Calculated properties

| Compound | Symmetry | Functional | Remark | Net magnetic moment [μB/formula unit] |
|---|---|---|---|---|
| monoclinic KVWF₆ | #8 | r2SCAN+U | - | 0.00 |
| monoclinic Cu₈Ga₇RhO₁₆ | #12 | r2SCANh | - | 0.00 |
| triclinic C₁₁H₁₂CoN₂O₄ | #2 | r2SCAN+rVV10 | - | 0.00 |
| Ca3Au2Bi | Pnma | r2SCAN+rVV10 | - | 0.00 |
| Te4S2O13 | Pm | r2SCAN+D4 | - | 0.00 |
| orthorhombic Cs₂CdTe₂ | #72 | r2SCANh | - | 0.00 |
| Sr4SbAsO | I4mm | r2SCAN | - | 0.00 |
| tetragonal YSbOS₂ | #129 | rev-vdW-DF2 | - | 0.00 |
| cubic KBaCeTaO₆ | #216 | r2SCAN+rVV10 | - | 0.00 |
| orthorhombic ScNbB₃ | #63 | r2SCAN | - | 0.00 |
| tetragonal DyRuSi₃ | #107 | HSE12s | another spin order may be lower | 5.04 |
| Mn3RuGaSb5 | Cmmm | r2SCAN+rVV10 | - | 9.76 |
| orthorhombic Ni₅Sb | #65 | r2SCAN | - | 1.5 |
| A-type Eu₂O₃ | #164 | r2SCAN | - | 12.0 |
| rhombohedral Ho₂Mg₃Ga₆Al₉ | #166 | r2SCAN | 4f moments left out | 0.00 |
| orthorhombic YbCuZn₂ | #63 | r2SCAN | - | 0.00 |
| monoclinic La₄Pd₅Cu₂ | #10 | r2SCAN | - | 0.00 |
| trigonal Sc₂CuGeO₅ | #156 | rev-vdW-DF2 | another spin order may be lower | 0.51 |
| Sr2MgZr3O9 | P4/mmm | r2SCAN+rVV10 | - | 0.00 |
| Hg2I3Br | R3m | r2SCAN | - | 0.00 |
| TiCrIrZn | F-43m | PBEsol | another spin order may be lower | 2.93 |
| cubic HfCoCuGa | #216 | r2SCAN | - | 0.00 |
| tetragonal Ca₂BeSc₂N₄ | #139 | r2SCAN | - | 0.00 |
| hexagonal WCrTe₄ | #187 | revPBE | other calculations of this phase find no net moment | 2.02 |